First-principles data

1. KPd11Ag24 in Cm: r2SCAN shear modulus 35 GPa, Young's modulus 95 GPa
2. La8Ir3Te4S in R-3m: r2SCAN+rVV10 shear modulus 25.9 GPa, Young's modulus 68.8 GPa, Poisson ratio 0.33, density 7.67 g/cm³, hydrostatic bulk modulus 66.7 GPa, universal anisotropy index 0.05
3. RbNbO2 in P63/mmc: r2SCAN shear modulus 92 GPa, Young's modulus 228 GPa
4. V2Ru3Ir in P2/m: r2SCAN shear modulus 132 GPa, Young's modulus 345 GPa, Poisson ratio 0.31, density 12.2 g/cm³, hydrostatic bulk modulus 297 GPa, universal anisotropy index 0.28
5. La2InAl3 in Fmmm: r2SCAN shear modulus 46.5 GPa, Young's modulus 112 GPa, Poisson ratio 0.20, density 4.92 g/cm³, hydrostatic bulk modulus 59.1 GPa, universal anisotropy index 0.33
6. La15ReO16Se4S8 in Pmm2: r2SCAN shear modulus 35 GPa, Young's modulus 91 GPa
7. Ti4SnO10 in P-1: r2SCAN shear modulus 103 GPa, Young's modulus 264 GPa
8. SrIrF6·2H2O in P21/c: r2SCAN shear modulus 11.2 GPa, Young's modulus 29.3 GPa, Poisson ratio 0.30, density 4.42 g/cm³, hydrostatic bulk modulus 24.4 GPa, universal anisotropy index 1.5
9. SrCuSbOSe2 in P21/m: r2SCAN shear modulus 26.0 GPa, Young's modulus 66.9 GPa, Poisson ratio 0.29, density 5.82 g/cm³, hydrostatic bulk modulus 51.0 GPa, universal anisotropy index 0.46
10. La2Ir2Zn in Immm: r2SCAN shear modulus 23.9 GPa, Young's modulus 66.9 GPa, Poisson ratio 0.40, density 11 g/cm³, hydrostatic bulk modulus 107 GPa, universal anisotropy index 1.2
11. Rb2Se5 in P212121: r2SCAN+rVV10 shear modulus 8.5 GPa, Young's modulus 21.6 GPa, Poisson ratio 0.28, density 4.29 g/cm³, hydrostatic bulk modulus 15.9 GPa, universal anisotropy index 0.15
12. Sc2Fe2Si2C in C2/m: r2SCAN shear modulus 90 GPa, Young's modulus 225 GPa
13. Ti2Ru5AlB2 in P4/mbm: r2SCAN shear modulus 136 GPa, Young's modulus 347 GPa, Poisson ratio 0.27, density 8.68 g/cm³, hydrostatic bulk modulus 257 GPa, universal anisotropy index 0.06
14. Nb5Sb4 in I4/m: r2SCAN shear modulus 51 GPa, Young's modulus 132 GPa
15. Na10EuSn12 in I-43m: r2SCAN shear modulus 12.4 GPa, Young's modulus 31.7 GPa, Poisson ratio 0.27, density 4.23 g/cm³, hydrostatic bulk modulus 23.5 GPa, universal anisotropy index 0.54
16. La3Ir3Ga in Cmcm: r2SCAN shear modulus 18.4 GPa, Young's modulus 52.0 GPa, Poisson ratio 0.42, density 11 g/cm³, hydrostatic bulk modulus 102 GPa, universal anisotropy index 0.90